DFT results

Crystal	Symmetry	Functional	Result
C2H9Cl2NNiO4	P21	r2SCAN+U+rVV10	Bader partial charge averaged over N sites -1.12 e; Bader partial charge averaged over H sites 0.47 e; Bader partial charge averaged over Ni sites 1.35 e; Bader partial charge averaged over C sites 1.00 e; Bader partial charge averaged over O sites -1.24 e; Bader partial charge averaged over Cl sites -0.72 e
SmMg2Cu9	P6_3/mmc	DFT-r2SCAN	Bader partial charge averaged over Sm sites 1.53 e; Bader partial charge averaged over Mg sites 1.55 e; Bader partial charge averaged over Cu sites -0.51 e
Y2Rh2Cu	C2/c	DFT-r2SCAN	Bader partial charge averaged over Y sites 1.62 e; Bader partial charge averaged over Rh sites -1.38 e; Bader partial charge averaged over Cu sites -0.47 e
ScVRu	Cmcm	DFT-r2SCAN	Bader partial charge averaged over Sc sites 1.45 e; Bader partial charge averaged over V sites 0.35 e; Bader partial charge averaged over Ru sites -1.80 e
Y2PtGa	P2_1/m	DFT-r2SCAN	Bader partial charge averaged over Y sites 1.66 e; Bader partial charge averaged over Pt sites -2.20 e; Bader partial charge averaged over Ga sites -1.11 e
PdRuBr6	C2/m	r2SCAN+rVV10	Bader partial charge averaged over Pd sites 0.51 e; Bader partial charge averaged over Ru sites 1.05 e; Bader partial charge averaged over Br sites -0.26 e
Zr2Au2In	P4/mbm	DFT-r2SCAN	Bader partial charge averaged over Zr sites 1.70 e; Bader partial charge averaged over Au sites -1.66 e; Bader partial charge averaged over In sites -0.08 e
TaRh6In5	Cmmm	DFT-r2SCAN	Bader partial charge averaged over Ta sites 1.52 e; Bader partial charge averaged over Rh sites -0.78 e; Bader partial charge averaged over In sites 0.63 e
MgAl4S7	Pmn2_1	DFT-r2SCAN	Bader partial charge averaged over Mg sites 1.70 e; Bader partial charge averaged over Al sites 2.35 e; Bader partial charge averaged over S sites -1.58 e
CeY2Cu2Al7	R-3m	DFT-r2SCAN	Bader partial charge averaged over Ce sites 1.34 e; Bader partial charge averaged over Y sites 1.40 e; Bader partial charge averaged over Cu sites -1.59 e; Bader partial charge averaged over Al sites -0.14 e
NpHS	P-6m2	DFT-r2SCAN	Bader partial charge averaged over Np sites 1.81 e; Bader partial charge averaged over H sites -0.57 e; Bader partial charge averaged over S sites -1.24 e
C14H19NO	C2	r2SCAN+rVV10	Bader partial charge averaged over C sites 0.08 e; Bader partial charge averaged over H sites 0.07 e; Bader partial charge averaged over O sites -1.27 e; Bader partial charge averaged over N sites -1.33 e
La7Ni16	I-42m	DFT-r2SCAN	Bader partial charge averaged over La sites 1.22 e; Bader partial charge averaged over Ni sites -0.53 e
SrBiCoRuO6	Pc	r2SCAN+U	Bader partial charge averaged over Sr sites 1.64 e; Bader partial charge averaged over Bi sites 1.93 e; Bader partial charge averaged over Co sites 1.45 e; Bader partial charge averaged over Ru sites 2.05 e; Bader partial charge averaged over O sites -1.18 e
KRaEuWO6	F-43m	DFT-r2SCAN	Bader partial charge averaged over K sites 0.85 e; Bader partial charge averaged over Ra sites 1.64 e; Bader partial charge averaged over Eu sites 2.09 e; Bader partial charge averaged over W sites 3.15 e; Bader partial charge averaged over O sites -1.29 e
RbH3As4O12	P1	DFT-r2SCAN	Bader partial charge averaged over Rb sites 0.92 e; Bader partial charge averaged over H sites 0.65 e; Bader partial charge averaged over As sites 2.87 e; Bader partial charge averaged over O sites -1.20 e
LiBa3Ru2O9	Cmcm	DFT-r2SCAN	Bader partial charge averaged over Li sites 0.91 e; Bader partial charge averaged over Ba sites 1.62 e; Bader partial charge averaged over Ru sites 2.07 e; Bader partial charge averaged over O sites -1.10 e
NpCo2Si2	I4/mmm	DFT-r2SCAN	Bader partial charge averaged over Np sites 1.46 e; Bader partial charge averaged over Co sites -0.56 e; Bader partial charge averaged over Si sites -0.17 e
La5Bi4As	I4/mmm	r2SCAN+rVV10	Bader partial charge averaged over La sites 1.58 e; Bader partial charge averaged over Bi sites -1.54 e; Bader partial charge averaged over As sites -1.73 e
ordered Zr0.5Ti0.5Fe	P4/mmm	DFT-r2SCAN	Bader partial charge averaged over Zr sites 1.20 e; Bader partial charge averaged over Ti sites 1.17 e; Bader partial charge averaged over Fe sites -1.19 e
Mg8PdAg2	C2/m	DFT-r2SCAN	Bader partial charge averaged over Mg sites 1.39 e; Bader partial charge averaged over Pd sites -4.34 e; Bader partial charge averaged over Ag sites -3.40 e
YCoGa5	P4/mmm	DFT-r2SCAN	Bader partial charge averaged over Y sites 1.49 e; Bader partial charge averaged over Co sites -0.57 e; Bader partial charge averaged over Ga sites -0.18 e
Mg2RuAl	P4mm	DFT-r2SCAN	Bader partial charge averaged over Mg sites 1.26 e; Bader partial charge averaged over Ru sites -3.08 e; Bader partial charge averaged over Al sites 0.55 e
Y2ScZnN	P4/mmm	DFT-r2SCAN	Bader partial charge averaged over Y sites 1.52 e; Bader partial charge averaged over Sc sites 1.36 e; Bader partial charge averaged over Zn sites -2.32 e; Bader partial charge averaged over N sites -2.08 e